compound & symmetry & theory & frequency of the lowest Γ-point optical mode (negative values denote imaginary frequencies) [cm^-1] & phonon-induced electrical resistivity parallel to the basal plane at 300 K [μΩ-cm] & ρph(300 K) along c [μΩ-cm] & e-ph coupling constant & mean free path of electrons at 300 K [nm] \\
\hline
ordered NbW₀.₅Mo₀.₅ & P4mm, no. 99 & PBEsol & 132.2 & 4.337 & 4.814 & 0.261 & 16.27 \\